{"compound": "Li5Ni3O8", "space_group": "P-1", "method": "r²SCAN", "remark": "the magnetic order is undecided", "net magnetic moment [μB per formula unit]": 0.62}
{"compound": "TaRu2", "space_group": "Pnma", "method": "r²SCAN", "net magnetic moment per formula unit [μB]": 0.00}
{"compound": "TlSc2AsSe2", "space_group": "P-3m1", "method": "rev-vdW-DF2", "net magnetic moment per formula unit [μB]": 0.00}
{"compound": "Cs2MgSnS4", "space_group": "C2", "method": "r²SCAN+rVV10", "magnetic moment [μB/formula unit]": 0.00}
{"compound": "Ag2HgSI2", "space_group": "Cmc2_1", "method": "r²SCAN+rVV10", "net magnetic moment [μB/formula unit]": 0.00}
{"compound": "HgSiI2", "space_group": "Pmma", "method": "HSE06+D3", "net magnetic moment [μB per formula unit]": 0.00}
{"compound": "Na5Nb8O16", "space_group": "P-3m1", "method": "r²SCAN", "magnetic moment [μB per formula unit]": 0.00}
{"compound": "ErCl3", "space_group": "C2/m", "method": "r²SCAN", "remark": "4f moments left out", "net magnetic moment per formula unit [μB]": 0.00}